First-principles data

Crystal & Symmetry & Case & Method & Remark & Seebeck coefficient at 600 K (doping 1e+18 per cm³) [μV/K] & Seebeck coefficient at 600 K (doping 1e+19 per cm³) [μV/K] & Seebeck coefficient at 600 K (doping 1e+20 per cm³) [μV/K] & Seebeck coefficient at 600 K (doping 1e+21 per cm³) [μV/K] \\
\hline
ReP3 & Pnma & holes & r²SCAN + SOC & The undoped crystal's own electrons and holes change the coefficient by 10 μV/K or more up to 10¹⁸ per cm³ at 300 K, up to 10²⁰ at 600 K and up to 10²⁰ at 900 K, and the second set's often at heavier doping and lower temperature too. Those values, of which some even have their sign reversed, hang on the gap, and on giving electrons and holes the same relaxation time. r2SCAN usually makes a gap too narrow & -30 & 26 & 150 & 77 \\
SrMg2Ga2N4 & Cm & holes & HSE06 + SOC & - & 806 & 607 & 410 & 216 \\
trigonal Sr3SeS2 & #164 & CB electrons & HSE06 + SOC & - & -581 & -384 & -195 & -60 \\
monoclinic Ag2CdSnS4 & #6 & hole carriers & r²SCAN + SOC & The undoped crystal's own electrons and holes change the coefficient by 10 μV/K or more up to 10²⁰ per cm³ at 300 K, up to 10²⁰ at 600 K and up to 10²⁰ at 900 K, and the second set's often at heavier doping and lower temperature too. Those values, of which some even have their sign reversed, hang on the gap, and on giving electrons and holes the same relaxation time. r2SCAN can close a real gap. HSE06 gives these bands a gap of 0.41 eV & -36 & -15 & 126 & 95 \\